With HSE06, we obtain for CaNiCrO₉P₂ (#62) a computed band-gap energy of 2.69 eV.